Q: What does MACE-MPA-0 (machine-learned potential) give for Cu4PdPt5 [P4/mmm]?
A: The elastic stiffness coefficient c44 is 90.36 GPa, the ν_VRH is 0.339, the longitudinal sound velocity v_l (polycrystalline) is 4.100 km s⁻¹, the S-wave velocity of the polycrystalline material is 2.023 km s⁻¹ and the θ_D from the mean sound velocity is 279.5 K.